Simulation summary

DFT-r2SCAN gives Ag2VF5 (silver vanadium fluoride) in C2/c, #15 a magnetic moment of 0.00 μB/formula unit.
DFT-PBEsol predicts that Hf2VTiO8 in Pmm2 (remark: another spin order may be lower) has a magnetic moment of 1.00 μB/formula unit.
EV93 predicts that CoP2O6 (cobalt metaphosphate) in P-31m, #162 (remark: not the ground state) has a magnetic moment of 3.00 μB/formula unit.
DFT-r2SCAN gives PRe3S3 in R-3, #148 a magnetic moment of 0.00 μB/formula unit.
r2SCAN+rVV10 predicts that intermetallic Cr2Ga in P-3m1, #164 has a magnetic moment of 0.00 μB/formula unit.
r2SCAN+rVV10 predicts that brucite magnesium hydroxide in P-3m1, #164 has a magnetic moment of 0.00 μB/formula unit.
DFT-r2SCAN predicts that Fe2Ir4ZnAl in P4/mmm has a magnetic moment of 9.06 μB/formula unit.
DFT-r2SCAN predicts that YbCuSi in P63/mmc has a magnetic moment of 0.00 μB/formula unit.
DFT-PBE gives LaYS2 (lanthanum yttrium sulfide) in R-3m, #166 a magnetic moment of 0.00 μB/formula unit.
DFT-r2SCAN gives intermetallic LuMn5Bi6 in P-31m, #162 a magnetic moment of 20.20 μB/formula unit.
BEEF-vdW predicts that Cu2CoBr4 (copper cobalt bromide) in I-42m, #121 (remark: other calculations of this phase find no net moment) has a magnetic moment of 3.00 μB/formula unit.
optB86b-vdW gives intermetallic SrPdIn2 in Cmcm, #63 a magnetic moment of 0.00 μB/formula unit.
DFT-r2SCAN gives Li2CaBeN2 in P-421m a magnetic moment of 0.00 μB/formula unit.
DFT-r2SCAN gives MnZnSn in P4/nmm (remark: not the ground state) a magnetic moment of 3.47 μB/formula unit.
r2SCAN+rVV10 predicts that Na2LiAgTe2 (sodium lithium silver telluride) in Pmc2_1, #26 has a magnetic moment of 0.00 μB/formula unit.
DFT-r2SCAN predicts that As7In8Sb in F-43m, #216 has a magnetic moment of 0.00 μB/formula unit.
DFT-r2SCAN gives BCNiTi in P4/nmm, #129 a magnetic moment of 0.00 μB/formula unit.
DFT-PBEsol gives LiYO2 (lithium yttrium oxide) in P2_1/c, #14 a magnetic moment of 0.00 μB/formula unit.
r2SCAN+rVV10 predicts that AsBa3I3 in I4_132, #214 has a magnetic moment of 0.00 μB/formula unit.
r2SCAN+rVV10 gives KLi3Pa2Se6 in C2/m a magnetic moment of 0.00 μB/formula unit.
DFT-PBE predicts that SrAg in Cmcm has a magnetic moment of 0.00 μB/formula unit.
DFT-r2SCAN predicts that LiAgRhF6 in P-31c has a magnetic moment of 1.00 μB/formula unit.
r2SCAN+rVV10 predicts that NaBeN (sodium beryllium nitride) in P6_3/mmc, #194 has a magnetic moment of 0.00 μB/formula unit.
PBEsol+SOC predicts that IrCoGe2 (iridium cobalt germanide) in P4/mmm, #123 (remark: another spin order may be lower) has a magnetic moment of 0.51 μB/formula unit.
DFT-r2SCAN gives LaFe10Ga3C (lanthanum iron gallium carbide) in Fmm2, #42 a magnetic moment of 0.00 μB/formula unit.
DFT-r2SCAN predicts that Ru5OsAl7 in I4mm has a magnetic moment of 0.00 μB/formula unit.
r2SCANh predicts that O13Sb4W2 in P1, #1 has a magnetic moment of 0.00 μB/formula unit.
r2SCAN+U+rVV10 gives Tl2MnSnCl6 (thallium manganese tin chloride) in R-3, #148 a magnetic moment of 0.00 μB/formula unit.
DFT-PBE gives rocksalt tantalum carbide a magnetic moment of 0.00 μB/formula unit.
DFT-r2SCAN gives Y2IrO6 (yttrium iridium oxide) in P2_1/c, #14 a magnetic moment of 0.00 μB/formula unit.
DFT-PBE predicts that Cs2CaPdCl6 in I4/mmm has a magnetic moment of 0.00 μB/formula unit.
DFT-r2SCAN predicts that CrAlGe (chromium aluminum germanide) in Fdd2, #43 has a magnetic moment of 0.00 μB/formula unit.